DFT results

We ran PET-OMat-S (machine-learned potential) on LiZrIrPb (F-43m) and found that its lowest optical phonon at the zone centre (negative if imaginary) is 127.5 cm⁻¹, its mean lattice thermal conductivity at 300 K is 4.961 W/(m K) and its mean lattice thermal conductivity at 300 K with a single isotope of each element is 5.012 W/(m K). When the (100) surface plane of MnFeAl₂ (No. 119) (3.6 Å thick film) is calculated with LDA, the net moment is 0.8 μB/atom. When Cs₂Ba(O₂)₂ (No. 122) is calculated with r²SCAN, the electron density of states mass is 3.8 m_e, the effective density of conduction states at 300 K is 1.9e+20 per cm³, the distance to the next conduction band is 0.30 eV, the hole mass is 11 m_e, the hole density of states mass is 16 m_e and the effective density of valence states at 300 K is 1.7e+21 per cm³. We ran HSE on BeCuGaSe₃ (No. 8) and found that its calculated smallest direct gap is 1.816 eV. We ran r2SCAN+U+rVV10 on ordered Rb₀.₅Na₀.₅FeI₄ (No. 147) and found that its energy above hull is 61 meV/atom, its density is 4.23 g/cm³ and its formation energy with spin-orbit coupling is -0.691 eV/atom. We ran MS2 on K₃SeO₄F (No. 215) (remark: doubtful) and found that its hole mass (harmonic mean over directions) is 5.704 m_e. We ran r²SCAN on YSc₆InN₈ (No. 12) and found that its mean electron mass is 0.31 m_e. When cobalt incorporated on the zinc sublattice (CoZn) in ZnSiAsP (No. 24) is calculated with HSE, the transition level above valence band (0/-1) is 1.34 eV and the transition level below conduction band (0/-1) is 0.47 eV.